Computed values

MACE-MPA-0 (machine-learned potential) gives HfTiAg (No. 123) (remark: without LO-TO splitting) a highest-frequency Γ mode without LO–TO splitting of 239 cm⁻¹. DFT-PBEsol predicts that CaMgPb2P4 (P2221) (2 + 2 superlattice) has a volume per atom of 28.3 A^3/atom. DFT-r2SCAN predicts that Cs<sub>2</sub>Na(CO<sub>3</sub>)<sub>2</sub> (No. 166) has a reflectivity (450 nm) of 5 %, a reflectivity (550 nm) of 2 %, a reflectivity (633 nm) of 6 % and a reflectivity (650 nm) of 8 %. DFT-PBEsol gives Be<sub>4</sub>FeSi (No. 216) an arithmetic mean of the Voigt and Reuss shear moduli of 164.8 GPa, an E<sub>Hill</sub> of 379.9 GPa, an elastic tensor component C<sub>11</sub> of 435.3 GPa and an elastic tensor component C<sub>12</sub> of 55.85 GPa.